Q: What does PBEsol+DMFT give for HfTi2InB (P4/mmm, tetragonal)?
A: The electronic heat capacity coefficient γ is 9.690 mJ/(mol K²).

Task: estimate the DFT (r2SCAN) result for Hf4Nb2C3S3 (C2/c, monoclinic).
Answer: energy above hull 3 meV/atom, cohesive energy 7.14 eV/atom, states at Fermi level 0.35 per eV per atom, unenhanced Sommerfeld coefficient 9.8 mJ/(mol K²), density 9.85 g/cm³ and formation energy with spin-orbit coupling -1.307 eV/atom